Computed values

Li2CoN [P-3m1, no. 164]
functional: r²SCAN
total spin moment: 0.00 μB/formula unit

YBi3O6 [P2_1/c, no. 14]
functional: r²SCAN+U
net magnetic moment: 0.00 μB/formula unit